Simulation summary

Be2F3I (Cm) by rev-vdW-DF2 => unit-cell volume (Z = 2) 228.1 Å³, volume per atom 19.01 Å³